Calculated properties

vanadium monoselenide (space group P63/mmc, No. 194) | GGA-PBEsol (remark: not the ground state) | density of states N(E) averaged over approximately E_F ± 0.2 eV 0.964 states/eV per atom | Fermi-surface average of v_F 2.248 10⁵ m/s | spin polarisation near the Fermi level 43.18 % | largest single-site spin moment (m_max) 1.816 μB
Zr2Cr3Ir (space group R-3m, No. 166), at the lattice parameters of Zr2V3Ir | HSE | density of states N(E) averaged over approximately E_F ± 0.2 eV 0.744 states/eV per atom
NbPt2 (space group Immm, No. 71) | r²SCAN | density of states N(E) averaged over approximately E_F ± 0.2 eV 0.524 states/eV per atom | Fermi-surface average of v_F 6.406 10⁵ m/s
FeCo3Ge (space group Cmcm, No. 63), (001) facet, film thickness 7.9 Å | HSE | density of states N(E) averaged over approximately E_F ± 0.2 eV 0.238 states/eV per atom | spin polarisation near the Fermi level 17.48 % | largest single-site spin moment (m_max) 3.368 μB
Ca3Mg2In2 (space group Immm, No. 71), (001) facet, film thickness 10.5 Å | r²SCAN | density of states N(E) averaged over approximately E_F ± 0.2 eV 0.550 states/eV per atom
In4BSb5 (space group R3m, No. 160) | AM05 | density of states N(E) averaged over approximately E_F ± 0.2 eV 0.089 states/eV per atom
HfPS (space group P4/nmm, No. 129) | HSE | density of states N(E) averaged over approximately E_F ± 0.2 eV 0.204 states/eV per atom
Ta2GaSe2 (space group R-3m, No. 166) | r2SCAN-L | density of states N(E) averaged over approximately E_F ± 0.2 eV 0.452 states/eV per atom